{"formula": "SbS2", "sg": "P-3m1", "xc": "PBEsol", "magnetic moment per atom [μB per atom]": 0.0}